Simulation summary

crystal, space group, theory, result
CaYIn₄, "Pmmm, orthorhombic", r²SCAN, states at the Fermi level per eV per atom of its element (Ca 3d) 0.43; states at the Fermi level per eV per atom of its element (Y 4d) 0.78; states at the Fermi level per eV per atom of its element (In 5s) 0.059; states at the Fermi level per eV per atom of its element (In 5p) 0.27
YMg₄Ag, "P6̄2m, hexagonal", r²SCAN, states at the Fermi level per eV per atom of its element (Y 4d) 1.82; states at the Fermi level per eV per atom of its element (Ag 4d) 0.043
YPtSn₃, "I4mm, tetragonal", r²SCAN, states at the Fermi level per eV per atom of its element (Y 4d) 0.33; states at the Fermi level per eV per atom of its element (Pt 5d) 0.14; states at the Fermi level per eV per atom of its element (Sn 5s) 0.057; states at the Fermi level per eV per atom of its element (Sn 5p) 0.17
Hf₂ZrNiPd₃As₄, "Pm, monoclinic", r²SCAN, states at the Fermi level per eV per atom of its element (Hf 5d) 0.19; states at the Fermi level per eV per atom of its element (Zr 4d) 0.15; states at the Fermi level per eV per atom of its element (Ni 3d) 0.11; states at the Fermi level per eV per atom of its element (Pd 4d) 0.057; states at the Fermi level per eV per atom of its element (As 4s) 0.004; states at the Fermi level per eV per atom of its element (As 4p) 0.049